Task: estimate the DFT-r2SCAN result for Nb3Si (I-4, no. 82) (evaluated at temperature T = 300 K).
Answer: cubic forces at classical thermal displacements percent of harmonic 13, four phonon percent of heat carrying phonons scattering 3 and tunnelling percent of conductivity 2